First-principles data

Q: What does r2SCAN give for PdAu<sub>3</sub>Ga<sub>2</sub> (space group C2/m)?
A: The ω<sub>p</sub> is 5.49 eV, the square root of the mean-square Fermi velocity is 8.53 ×10⁵ m/s, the ρ<sub>0</sub> × λ is 14.6 ×10⁻¹⁶ Ω m², the smallest intraband plasma frequency is 4.97 eV, the maximum Drude plasma frequency is 5.91 eV and the figure of merit ρλ along the optimal transport axis is 12.5 ×10⁻¹⁶ Ω m².

Q: What does r2SCAN give for molybdenum disilicide (space group Pnma)?
A: The ω<sub>p</sub> is 1.48 eV, the square root of the mean-square Fermi velocity is 4.06 ×10⁵ m/s, the ρ<sub>0</sub> × λ is 95.7 ×10⁻¹⁶ Ω m², the smallest intraband plasma frequency is 1.37 eV, the maximum Drude plasma frequency is 1.66 eV and the figure of merit ρλ along the optimal transport axis is 84.3 ×10⁻¹⁶ Ω m².

Q: What does r2SCAN+U give for Sr3Mn2WO9 (space group P-3m1)?
A: The ω<sub>p</sub> is 0.79 eV, the square root of the mean-square Fermi velocity is 3.45 ×10⁵ m/s, the smallest intraband plasma frequency is 0.49 eV and the maximum Drude plasma frequency is 0.90 eV.

Task: estimate the r2SCAN result for Ti<sub>5</sub>P<sub>3</sub> (space group P6<sub>3</sub>/mcm).
Answer: ω<sub>p</sub> 2.50 eV, square root of the mean-square Fermi velocity 1.98 ×10⁵ m/s, ρ<sub>0</sub> × λ 17.9 ×10⁻¹⁶ Ω m², smallest intraband plasma frequency 2.05 eV, maximum Drude plasma frequency 3.21 eV and figure of merit ρλ along the optimal transport axis 11.9 ×10⁻¹⁶ Ω m²

Q: What does r2SCAN give for MgTi<sub>2</sub>Pd<sub>8</sub> (space group C2/m)?
A: The ω<sub>p</sub> is 2.98 eV, the square root of the mean-square Fermi velocity is 2.85 ×10⁵ m/s, the ρ<sub>0</sub> × λ is 17.2 ×10⁻¹⁶ Ω m², the smallest intraband plasma frequency is 2.78 eV, the maximum Drude plasma frequency is 3.18 eV and the figure of merit ρλ along the optimal transport axis is 15.4 ×10⁻¹⁶ Ω m².

Task: estimate the r2SCAN result for Ti<sub>2</sub>Co<sub>2</sub>Zn (space group P4/mbm).
Answer: ω<sub>p</sub> 2.82 eV, square root of the mean-square Fermi velocity 2.16 ×10⁵ m/s, ρ<sub>0</sub> × λ 14.5 ×10⁻¹⁶ Ω m², smallest intraband plasma frequency 2.78 eV, maximum Drude plasma frequency 2.89 eV and figure of merit ρλ along the optimal transport axis 13.4 ×10⁻¹⁶ Ω m²

Task: estimate the r2SCAN result for HfTi<sub>2</sub>Ni<sub>2</sub>Pd<sub>2</sub>As<sub>4</sub> (space group Pm).
Answer: ω<sub>p</sub> 0.92 eV, square root of the mean-square Fermi velocity 1.91 ×10⁵ m/s, ρ<sub>0</sub> × λ 116 ×10⁻¹⁶ Ω m², smallest intraband plasma frequency 0.69 eV, maximum Drude plasma frequency 1.11 eV and figure of merit ρλ along the optimal transport axis 75.6 ×10⁻¹⁶ Ω m²

Q: What does r2SCAN give for Sc<sub>5</sub>Fe<sub>2</sub>Cu (space group I4/mcm)?
A: The ω<sub>p</sub> is 1.98 eV, the square root of the mean-square Fermi velocity is 2.03 ×10⁵ m/s, the ρ<sub>0</sub> × λ is 27.4 ×10⁻¹⁶ Ω m², the smallest intraband plasma frequency is 1.67 eV, the maximum Drude plasma frequency is 2.12 eV and the figure of merit ρλ along the optimal transport axis is 24.1 ×10⁻¹⁶ Ω m².